{"compound": "AgMoO6As", "space_group": "P2_12_12_1", "method": "DFT-HSE06", "theoretical least direct gap [eV]": 3.39, "theoretical band gap with spin-orbit coupling [eV]": 3.26, "theoretical least direct gap with spin-orbit coupling [eV]": 3.29}
{"compound": "ULi3O4", "space_group": "I4/mmm", "method": "r2SCAN+U", "mean phonon frequency (Li) [cm-1]": 314, "mean phonon frequency (U) [cm-1]": 149, "mean phonon frequency (O) [cm-1]": 358}
{"compound": "PdTe6Br2", "space_group": "P-1", "method": "rev-vdW-DF2", "volume [Å³/atom]": 30.1}
{"compound": "Al6AuPd5", "space_group": "Cmmm", "method": "DFT-r2SCAN", "nearest neighbours (Pd–Al) [Å]": 2.61, "nearest neighbours (Au–Al) [Å]": 2.67}
{"compound": "Mn6SiB2", "space_group": "Immm", "method": "DFT-r2SCAN", "largest spin moment within a sphere [μB]": 2.95, "best other order less best altermagnet [meV per magnetic atom]": -62}
{"compound": "BeNaH3", "space_group": "P2_1/c", "method": "DFT-r2SCAN", "mean Bader charge (Na) [e]": 0.87, "mean Bader charge (Be) [e]": 1.63, "mean Bader charge (H) [e]": -0.83}
{"compound": "Hf2TiN3", "space_group": "I4/mmm", "system": "j: 0.0, double counting: following, bands: r2scan, kelvin: 600", "method": "r2SCAN+DMFT at 600 K with J = 0 eV", "magnetic ions' share of the states at the poorer edge of the gap by DMFT, taken as 0 if there is no gap or a wide band sets it [%]": 0.00}
{"compound": "BaCoP2O8", "space_group": "R-3", "method": "r2SCAN+U", "rms displacement along one axis at 298 K (Ba) [Å]": 0.103, "rms displacement along one axis at 298 K (Co) [Å]": 0.062, "rms displacement along one axis at 298 K (P) [Å]": 0.066, "rms displacement along one axis at 298 K (O) [Å]": 0.087}
{"compound": "InSb(110) on an AgInTe2(110) substrate", "method": "DFT-HSE06", "remark": "not checked against measurements", "valence offset (film less substrate) [eV]": 0.44, "conduction offset (film less substrate) [eV]": -0.27}
{"compound": "Pt4ZrMg3", "space_group": "Im-3m", "method": "PET-OMat-S (machine-learned potential)", "elastic constant C11 [GPa]": 115.8, "elastic constant C12 [GPa]": 128.4, "elastic constant C44 [GPa]": 62.54}
{"compound": "Sn3AlAu4Ba2", "space_group": "P-4m2", "method": "DFT-r2SCAN", "absorption of a small sphere in water (400 to 700 nm) [μm²/μm³]": 21, "absorption of a small sphere in water (700 to 1350 nm) [μm²/μm³]": 6.8}
{"compound": "In4Ni2YCa", "space_group": "Amm2", "method": "DFT-r2SCAN", "states at the Fermi level per eV per atom of its element (Ca 3d)": 0.32, "states at the Fermi level per eV per atom of its element (Y 4d)": 0.73, "states at the Fermi level per eV per atom of its element (Ni 3d)": 0.38, "states at the Fermi level per eV per atom of its element (In 5s)": 0.043, "states at the Fermi level per eV per atom of its element (In 5p)": 0.36}